Calculated properties

BaPtSb [P-6m2] by PBEsol -> ω_ln including spin–orbit interaction 7.0 meV, intrinsic London penetration depth including spin-orbit interaction 65 nm, clean-limit coherence length with SOC 99 nm, relative width of the superconducting gap distribution on the Fermi surface (SOC included) 40 %, electron–phonon coupling constant times mean square phonon energy, including spin–orbit coupling 67 meV²
tetragonal ThIr2Ge2 [P4/nmm] by PBEsol -> ω_ln including spin–orbit interaction 11.3 meV, intrinsic London penetration depth including spin-orbit interaction 81 nm, clean-limit coherence length with SOC 235 nm, relative width of the superconducting gap distribution on the Fermi surface (SOC included) 32 %, electron–phonon coupling constant times mean square phonon energy, including spin–orbit coupling 112 meV²